When Ni7Ge8 (P2/m, #10) is calculated with r2SCAN, the CIELAB lightness is 79, the CIELAB red-green coordinate a* is 0.00, the b* value is 7 and the metric chroma C*ab is 7. When NbCr2Ni9 (P4/mmm) is calculated with r2SCAN, the CIELAB lightness is 84, the CIELAB red-green coordinate a* is 0.00, the b* value is 0.00 and the metric chroma C*ab is 0.00. When In3Mg4 (P63/m, #176) is calculated with r2SCAN, the CIELAB lightness is 96, the CIELAB red-green coordinate a* is 0.00, the b* value is 0.00 and the metric chroma C*ab is 0.00. We ran r2SCAN on InWNb6 (Pm-3, #200) and found that its CIELAB lightness is 83, its CIELAB red-green coordinate a* is -1, its b* value is 3 and its metric chroma C*ab is 3. We ran r2SCAN on PbBa (Cmcm, #63) and found that its CIELAB lightness is 74, its CIELAB red-green coordinate a* is -2, its b* value is -5 and its metric chroma C*ab is 6. When Ag4Zn (I4/m) is calculated with r2SCAN, the CIELAB lightness is 97, the CIELAB red-green coordinate a* is -6, the b* value is 18 and the metric chroma C*ab is 19. When Rh4Ni2Hf2C (I4/mmm, #139) is calculated with r2SCAN, the CIELAB lightness is 79, the CIELAB red-green coordinate a* is 0.00, the b* value is 2 and the metric chroma C*ab is 2. We ran r2SCAN on WNbTa6 (Cmmm, #65) and found that its CIELAB lightness is 72, its CIELAB red-green coordinate a* is 3, its b* value is -3 and its metric chroma C*ab is 5. We ran r2SCAN on Ba3CaTe2O9 (P-3m1) and found that its CIELAB lightness is 35, its CIELAB red-green coordinate a* is 18, its b* value is 0.00 and its metric chroma C*ab is 18. When Tc2TaHf (Fm-3m, #225) is calculated with r2SCAN, the CIELAB lightness is 77, the CIELAB red-green coordinate a* is -3, the b* value is -6 and the metric chroma C*ab is 6. When Ru3Sc4Ge (R-3m, #166) is calculated with r2SCAN, the CIELAB lightness is 72, the CIELAB red-green coordinate a* is 3, the b* value is 0.00 and the metric chroma C*ab is 3. When Pd6Ba5 (Cmmm, #65) is calculated with r2SCAN, the CIELAB lightness is 70, the CIELAB red-green coordinate a* is 2, the b* value is 1 and the metric chroma C*ab is 2. We ran r2SCAN on AgSrAs (P-62m, #189) and found that its CIELAB lightness is 68, its CIELAB red-green coordinate a* is -1, its b* value is -8 and its metric chroma C*ab is 8. We ran r2SCAN on Pt3NiLa3 (Imm2, #44) and found that its CIELAB lightness is 74, its CIELAB red-green coordinate a* is 2, its b* value is -1 and its metric chroma C*ab is 3. When ordered ZrPd2Ga0.5Al0.5 (P-3m1, #164) is calculated with r2SCAN, the CIELAB lightness is 73, the CIELAB red-green coordinate a* is -4, the b* value is -7 and the metric chroma C*ab is 8. When Ti2MnFe3 (R-3m) is calculated with r2SCAN, the CIELAB lightness is 83, the CIELAB red-green coordinate a* is -1, the b* value is 9 and the metric chroma C*ab is 9. When Sn4RhY2 (Amm2, #38) is calculated with r2SCAN, the CIELAB lightness is 77, the CIELAB red-green coordinate a* is 0.00, the b* value is 2 and the metric chroma C*ab is 2. We ran r2SCAN on Zr4GaC2As (P-6m2) and found that its CIELAB lightness is 72, its CIELAB red-green coordinate a* is 1, its b* value is 1 and its metric chroma C*ab is 1. When Zn8Rh4Y (I4/mmm, #139) is calculated with r2SCAN, the CIELAB lightness is 74, the CIELAB red-green coordinate a* is 2, the b* value is -1 and the metric chroma C*ab is 2. We ran r2SCAN on Cr2GeS4 (Fd-3m, #227) and found that its CIELAB lightness is 62, its CIELAB red-green coordinate a* is -2, its b* value is -2 and its metric chroma C*ab is 3. We ran r2SCAN on LaPd2Ga3 (P6/mmm) and found that its CIELAB lightness is 79, its CIELAB red-green coordinate a* is 6, its b* value is 9 and its metric chroma C*ab is 11. We ran r2SCAN on SnZn3Sr2Ge4 (P-4m2, #115) and found that its CIELAB lightness is 80, its CIELAB red-green coordinate a* is 2, its b* value is -1 and its metric chroma C*ab is 2. We ran r2SCAN on NiCo3Y2 (R-3m, #166) and found that its CIELAB lightness is 79, its CIELAB red-green coordinate a* is 1, its b* value is -1 and its metric chroma C*ab is 1. When Mn2Co2Ni2InAl (P-4m2) is calculated with r2SCAN, the CIELAB lightness is 77, the CIELAB red-green coordinate a* is -2, the b* value is 11 and the metric chroma C*ab is 11. We ran r2SCAN+rVV10 on AgSbTe (C2/m) and found that its CIELAB lightness is 82, its CIELAB red-green coordinate a* is 0.00, its b* value is -1 and its metric chroma C*ab is 1. We ran r2SCAN on Ti5Pd4P4 (I4/m) and found that its CIELAB lightness is 77, its CIELAB red-green coordinate a* is 1, its b* value is 5 and its metric chroma C*ab is 5. When PtAg3Au4 (I4/mmm) is calculated with r2SCAN, the CIELAB lightness is 82, the CIELAB red-green coordinate a* is 3, the b* value is 9 and the metric chroma C*ab is 10. We ran r2SCAN on ordered Sc3In0.5Al0.5 (P4/mmm, #123) and found that its CIELAB lightness is 79, its CIELAB red-green coordinate a* is 2, its b* value is 15 and its metric chroma C*ab is 15. We ran r2SCAN on IrLaSi (P21/c, #14) and found that its CIELAB lightness is 74, its CIELAB red-green coordinate a* is 0.00, its b* value is -1 and its metric chroma C*ab is 1. We ran r2SCAN on BiPd2Ca5 (I4/mcm, #140) and found that its CIELAB lightness is 69, its CIELAB red-green coordinate a* is -1, its b* value is 1 and its metric chroma C*ab is 1. We ran r2SCAN on Zn5Au4Ti (P4/mmm, #123) and found that its CIELAB lightness is 84, its CIELAB red-green coordinate a* is 0.00, its b* value is 0.00 and its metric chroma C*ab is 0.00. We ran r2SCAN on Sc4MgCu2Au (R-3m) and found that its CIELAB lightness is 74, its CIELAB red-green coordinate a* is 0.00, its b* value is 6 and its metric chroma C*ab is 6.